Formula	Space group	Theory	Result
Rb3Fe2Br2Cl7	Cm	r²SCAN+U+rVV10	volume of the conventional unit cell (Z = 2) 763.3 Å³
chalcopyrite CuBSe2	-	DFT-PBEsol	volume of the conventional unit cell 265.7 Å³; number of formula units Z 4; volume per atom 16.61 Å³
monoclinic strontium metaniobate (SrNb2O6)	C2/m	DFT-PBEsol	volume of the conventional unit cell (18 atoms) 261.7 Å³
TiSn2O6	P42/mnm	DFT-HSE06	volume of the conventional unit cell 206.1 Å³; number of atoms in the cell 18